We ran revPBE on Co2Cu (space group P4/mmm) and found that its cell volume (Z = 1) is 42.14 Å³ and its volume per atom is 14.05 Å³.
When SnC2O6 (space group C2) is calculated with DFT (PBEsol), the cell volume is 177.9 Å³, the number of formula units Z is 2 and the volume per atom is 9.884 Å³.
When Fe3Co2Ni3B4 (space group Cm) is calculated with DFT (PBEsol), the cell volume (Z = 2) is 205.0 Å³.
When C44H26 (space group P-1) is calculated with r2SCAN+rVV10, the cell volume (Z = 1) is 646.1 Å³.
When Si5GeSn4 (space group R3m) is calculated with rev-vdW-DF2, the cell volume (hexagonal axes) is 806.0 Å³ and the number of formula units Z is 3.
We ran MEAM (force field) on MnFe8Ni3 (space group Pmmm) and found that its cell volume (Z = 1) is 140.3 Å³.
We ran rVV10 on C18H12IN3O3 (space group P-1) and found that its cell volume (Z = 2) is 768.1 Å³.
When K2SeO3 (space group P-3m1) is calculated with r2SCAN meta-GGA, the cell volume (12 atoms) is 229.0 Å³.
When tetragonal TlInTe2 (space group I4/mcm) is calculated with HSE06 hybrid DFT, the cell volume is 544.2 Å³ and the number of atoms in the cell is 16.
We ran r2SCAN meta-GGA on Ni2BeZn (space group P4/mmm) and found that its cell volume is 40.48 Å³ and its number of atoms in the cell is 4.
We ran r2SCAN meta-GGA on NpSeF (space group P-6m2) and found that its cell volume (Z = 1) is 60.99 Å³.
When YIrAl4Ge2 (space group R-3m) is calculated with r2SCAN meta-GGA, the cell volume (hexagonal axes, 24 atoms) is 461.8 Å³ and the volume per atom is 19.24 Å³.
When La3LuCo4Sn2 (space group Amm2) is calculated with PET-OMat-S (machine-learned potential), the cell volume is 431.3 Å³ and the number of atoms in the cell is 20.
We ran DFT (PBE) on Ta2Ru3RhB4 (space group P1) and found that its cell volume (Z = 1) is 114.2 Å³.
We ran r2SCAN meta-GGA on Y4ZnGe3 (space group Pmm2) and found that its cell volume is 184.5 Å³ and its number of formula units Z is 1.
When V2Al (space group I4/mmm) is calculated with HSE06 hybrid DFT, the cell volume (Z = 2) is 83.34 Å³ and the volume per atom is 13.89 Å³.